Simulation summary

## YMgCuAu (space group F-43m, #216)
r2SCAN results
absorption of a small sphere in water (400 to 700 nm): 32 μm²/μm³
absorption of a small sphere in water (700 to 1350 nm): 3.7 μm²/μm³

## Sc12Co6Bi (space group Im-3, #204)
r2SCAN results
absorption of a small sphere in water (400 to 700 nm): 12 μm²/μm³
absorption of a small sphere in water (700 to 1350 nm): 4.2 μm²/μm³